* beta-BaZrF6, interstitial Ba: r2SCAN with HSE06 band edges (remark: further charges may be stable) transition level above valence band (+2/+1) 7.29 eV, transition level below conduction band (+2/+1) 1.43 eV
* wurtzite ZnTe in P63mc, O on Te's site: r2SCAN+rVV10 with HSE06 band edges transition level above valence band (0/-1) 1.75 eV, transition level below conduction band (0/-1) 0.59 eV, transition level above valence band (-1/-2) 2.00 eV, transition level below conduction band (-1/-2) 0.34 eV
* Au3 Bi4 Y3 in I-43d, Te on the Bi site: HSE06 hybrid DFT transition level above valence band (+1/0) 0.74 eV, transition level below conduction band (+1/0) 0.00 eV
* Al1 Ba2 Se5 Y1 in P-1, Cr on the Y site: HSE06 hybrid DFT transition level above valence band (0/-1) 1.46 eV, transition level below conduction band (0/-1) 1.07 eV
* cubic Y2O3 in Ia-3, defect pair of a vacant Y site and Ca on the Y site: HSE06 hybrid DFT (remark: the host may rearrange around Ca_Y–v_Y(-1)) transition level above valence band (-1/-3) 2.21 eV, transition level below conduction band (-1/-3) 3.45 eV
* Ag2 In2 S5 Zn1 in Cm, Al on the Zn site: HSE06 hybrid DFT transition level above valence band (+1/0) 1.22 eV, transition level below conduction band (+1/0) 0.02 eV
* Mg1 O5 Se2 in Pbcn, Cu on the Mg site: HSE06 hybrid DFT transition level above valence band (0/-1) 3.01 eV, transition level below conduction band (0/-1) 1.39 eV
* C17H16N2 in P-1, C vacancy, site 2i at 0.15 0.85 0.67: DD-RSH-CAM transition level above valence band (0/-1) 4.35 eV, transition level below conduction band (0/-1) 0.99 eV
* F3 In1 in R-3c, interstitial In: r2SCAN with HSE06 band edges (remark: further charges may be stable) transition level above valence band (+3/+2) 4.15 eV, transition level below conduction band (+3/+2) 2.31 eV, transition level above valence band (+2/+1) 4.44 eV, transition level below conduction band (+2/+1) 2.01 eV
* amorphous HfSiO4, Y on the Hf site, site average: HSE06 hybrid DFT (remark: this method failed its lab check; a learned potential made the glass; the carrier often lies away from the defect) transition level above valence band (0/-1) 1.24 eV, transition level below conduction band (0/-1) 4.70 eV
* w-BN, O on the N site: r2SCAN with HSE06 band edges transition level above valence band (+1/-1) 5.29 eV, transition level below conduction band (+1/-1) 1.24 eV
* Hg1 Mg1 Se4 Zn2 in I-42m, Al on the Zn site: r2SCAN+rVV10 with HSE06 band edges transition level above valence band (+1/0) 1.96 eV, transition level below conduction band (+1/0) 0.02 eV
* Bi1 In1 S2 Te1 in P21/m, F on the Te site: HSE06 hybrid DFT transition level above valence band (+1/-1) 1.31 eV, transition level below conduction band (+1/-1) 0.30 eV
* O6 Pb2 Ti1 Zr1 in R3m, Ni at an interstitial site: HSE06 hybrid DFT (remark: further charges may be stable) transition level above valence band (+4/+3) 0.31 eV, transition level below conduction band (+4/+3) 3.58 eV, transition level above valence band (+3/+2) 0.98 eV, transition level below conduction band (+3/+2) 2.91 eV, transition level above valence band (+2/+1) 2.10 eV, transition level below conduction band (+2/+1) 1.79 eV
* Lu1 Te2 Tl1 in R-3m, Mg on the Lu site: HSE06 hybrid DFT transition level above valence band (0/-1) 0.00 eV, transition level below conduction band (0/-1) 0.96 eV
* cubic KY3F10, H at an interstitial site: HSE06 hybrid DFT transition level above valence band (+1/-1) 6.01 eV, transition level below conduction band (+1/-1) 3.15 eV
* m-HfO2, defect pair of In on the Hf site and Ba on the Hf site: PBE0 (remark: the host may rearrange around Ba_Hf–In_Hf(0); the host may rearrange around Ba_Hf–In_Hf(-1)) transition level above valence band (0/-1) 1.21 eV
* B-type Sc2O3 in C2/m, Sc vacancy, site 4i at 0.19 0 0.14: HSE06 hybrid DFT (remark: further charges may be stable) transition level above valence band (+3/+1) 0.91 eV, transition level below conduction band (+3/+1) 4.31 eV, transition level above valence band (+1/-3) 1.28 eV, transition level below conduction band (+1/-3) 3.95 eV
* C2H6O2 in P212121, O vacancy, site 4a at 0.01 0.65 0.89: r2SCAN+rVV10 with HSE06 band edges (remark: Its formation energy is below zero at every Fermi level, so either the crystal takes up this defect in bulk, or a competing phase that would limit it isn't listed) transition level above valence band (+2/0) 1.48 eV, transition level below conduction band (+2/0) 5.95 eV, transition level above valence band (0/-1) 7.16 eV, transition level below conduction band (0/-1) 0.28 eV
* Bi3 In1 Se8 Sn2 in C2/m, Sn-on-Bi antisite, at (0, 0, 0), Wyckoff 2a: HSE06 hybrid DFT (remark: further charges may be stable) transition level above valence band (+1/-1) 0.28 eV, transition level below conduction band (+1/-1) 0.37 eV
* Al2 Se4 Zn1 in I-4, Ni on the Zn site: HSE06 hybrid DFT transition level above valence band (0/-1) 2.07 eV, transition level below conduction band (0/-1) 1.22 eV
* amorphous La2O3, Cd on La's site, mean over sites: r2SCAN meta-GGA (remark: the same calculation in HSE06 failed its lab check; a learned potential made the glass) transition level above valence band (0/-1) 0.31 eV
* BaZn(CO3)F2 in P63/m, Cl on O's site: HSE06 hybrid DFT (remark: further charges may be stable) transition level above valence band (+1/-1) 4.73 eV, transition level below conduction band (+1/-1) 2.42 eV
* O15 Pb5 Ti4 Zr1 in Cmm2, Bi on the Pb site, Wyckoff position 4e at (0, 0.2, -0.01): r2SCAN with HSE06 band edges (remark: further charges may be stable) transition level above valence band (+1/0) 3.00 eV, transition level below conduction band (+1/0) 0.21 eV